Formula	Symmetry	Theory	Relative mass increase Δm/m$_0$ for the first Al uptake step [%]
Ta4CN3	P-6m2	DFT-r2SCAN	1.4